Computed values

TaWGe4 (space group P4/mmm) | RPBE | density of electronic states g(E) within roughly 0.2 eV on either side of the Fermi level 0.309 states/eV per atom